First-principles data

With r2SCAN with HSE06 band edges, we obtain for Zn-site Al (Al(Zn)) in MgZnSeS (R3m) a transition level above valence band (+1/0) of 2.98 eV and a transition level below conduction band (+1/0) of 0.04 eV.